Computed values

formula, space group, case, theory, remark, result
VNiB3, Cmcm, -, DFT (r2SCAN), -, formation enthalpy -0.57 eV/atom
La2PtGa3, Pmm2, -, DFT (r2SCAN), -, C11 80.4 GPa; C12 64.8 GPa; C13 56.6 GPa; C22 131 GPa; C23 70.1 GPa; C33 146 GPa
chalcopyrite copper gallium diselenide, I-42d, "Ru substitutional on Cu, 1 of 10 replaced", r2SCAN+rVV10, -, net spin magnetic moment per cell 3 Bohr magnetons; highest spin magnetic moment among all atomic sites 1.945 Bohr magnetons
K2TiI4Cl2, C2/m, -, r2SCAN+rVV10, -, electron mass parallel to the b-axis 1.2 m_0; c-axis electron effective mass 1.6 m_0
Ba2LaCu2NbO8, I4/mcm, -, DFT (r2SCAN), -, K/G 1.81; longitudinal wave velocity 5.89 km/s; sound velocity vT (shear mode) 3.33 km/s; average sound velocity 3.70 km/s; Debye temp. 462 K; amorphous limit of the lattice thermal conductivity 1.2 W m⁻¹ K⁻¹
Sr2TaNbO7, Cm, -, DFT-PBEsol, -, lowest ω_opt(Γ) (< 0 if imaginary) 79.05 cm^-1; average high-frequency dielectric constant 3.390; polarization-averaged long-wavelength refractive index 1.841
TiNb2N3, Cm, -, PET-OMAD-S (machine-learned potential), -, lowest ω_opt(Γ) (< 0 if imaginary) 217.2 cm^-1
Sc2SbTe, R3m, "(11-20) surface, 8.1 Å film", DFT-PBEsol, -, density of states N(E) averaged over approximately EF ± 0.2 eV 0.725 states/eV per atom
Ba2LaNbO6, R-3, (0001) in-plane biaxial strain of +0.8%, HSE06+BSE, doubtful, ground-state direct-exciton binding energy 0.711 eV; energy of the lowest optically active exciton 4.216 eV; BSE refractive index at 589 nm 2.239
MgAg3Ga2, Cmmm, -, DFT (r2SCAN), -, L* 88; color coordinate a* 1; yellowness (b*) 2; C*ab 2
La2Pt4GeP3, P-4m2, -, DFT (r2SCAN), -, formation enthalpy -1.09 eV/atom
Co2P5O16, P2/c, -, r2SCAN+U, -, Nv at 300 K 2.7e+20 cm⁻³; valence-band separation Ev1 − Ev2 within the VBM spin channel 0.00 eV; energy separation between the spin-up and spin-down valence-band maxima 0.02 eV
C13H11NS2, P-1, -, r2SCAN+rVV10, -, hull distance 260 meV atom⁻¹; atomisation energy per atom 4.97 eV/atom; ρ 1.48 g/cm^3
CoPdSe4, P21/c, -, DFT (r2SCAN), -, μ_0M_s 0.14 T; spin polarisation at the Fermi level 29 %
NbTcO4, Pbcn, -, DFT (r2SCAN), -, magnetization M 0.00 μB/atom
RbPbVS4, P2_1/m, -, r2SCAN+rVV10, -, DOS effective mass md* of the conduction band 4.1 m_0; CB effective density of states at 300 K 2.1e+20 cm⁻³; gap to the next-higher conduction band 0.02 eV; hole eff. mass 1.6 m_0; hole DOS mass mdh 3.4 m_0; Nv at 300 K 1.6e+20 cm⁻³
a-Si0.8Ga0.2O1.9/4H-SiC, -, -, dielectric-dependent PBE0, a learned potential made the glass, calculated band gap of the dielectric 8.220 eV
rhombohedral PdCoO2(0001) on an orthorhombic Ta3N5(001) substrate, -, -, r2SCAN+rVV10, this method failed a lab check: work of separation, ideal work of separation 3.43 J m⁻²
RbSm2CuS4, Cmcm, -, DFT (r2SCAN), -, isochoric specific heat capacity (298 K) 0.324 J/(g K)
"F-43m InAs(100) on I-42d CdSnAs2(100), fit 3", -, -, r2SCAN+rVV10, -, work of separation W_sep 1.67 J m⁻²; d_min across the interface 2.61 Å
L12 Ni3Co, Pm-3m, (001) in-plane biaxial strain of +2.4%, DFT (r2SCAN), "doubtful: the cells may be in different spin or electronic states, so their differences needn't come from the stated change", ρ 9.102 g/cm^3; avg. NN distance rNN 2.452 Å; shortest Co nearest-neighbour distance 2.452 Å; out-of-plane strain ε⊥ for the (001) orientation -3.670 %
ScCuSn, F-43m, -, DFT (r2SCAN), -, ρ 6.34 g/cm^3; energy above the convex hull of competing phases -134 meV atom⁻¹; atomisation energy per atom 4.32 eV/atom; DOS at the Fermi level 0.15 per eV per atom
Cd4SnSe5, C2/m, "neutral Se monovacancy (site 3 of 3), pure-element reservoirs, 30-atom supercell", DFT (LDA), doubtful: it includes the strain energy of another functional's geometry, defect formation energy 2.17 eV
Ca4ScHf3As8, R-3m, -, DFT (r2SCAN), -, PDOS(EF) of calcium 3d orbitals per eV per atom of Ca 0.080; PDOS(EF) of scandium 3d orbitals per eV per atom of Sc 0.086; PDOS(EF) of hafnium 5d orbitals per eV per atom of Hf 0.096; PDOS(EF) of arsenic 4s orbitals per eV per atom of As 0.002; PDOS(EF) of arsenic 4p orbitals per eV per atom of As 0.25
LaTe/AlGaN2(0001) contact, -, -, DFT (r2SCAN), -, interfacial energy σ 0.74 J m⁻²
Sr2NiPd3, R-3m, "(10-11) slab, spin polarization neglected", DFT (r2SCAN), -, surface formation energy 0.97 J m⁻²
Ag2CdGaF8, P2/m, -, DFT (r2SCAN), -, mean Bader effective charge QB of Ag 1.08 e; mean Bader effective charge QB of Cd 1.52 e; mean Bader effective charge QB of Ga 2.20 e; mean Bader effective charge QB of F -0.73 e
GdNi4Al, Cmmm, (010) slab, DFT (r2SCAN), -, surface formation energy 1.94 J m⁻²
La3Pt2, R-3, -, DFT (r2SCAN), -, ρ × λ (worst axis) 28.5 ×10⁻¹⁶ Ω m²
RhAl3, P4/nmm, -, PET-OMat-S (machine-learned potential), -, lowest ω_opt(Γ) (< 0 if imaginary) 46.24 cm^-1
TaNbS5, C2, -, DFT (r2SCAN), -, average distance from Ta to its 6 nearest neighbors 2.503 Å; average distance from Nb to its 6 nearest neighbors 2.512 Å
Mg3VN2Se2, Pca2_1, -, r2SCAN+rVV10, -, calculated energy gap 0.43 eV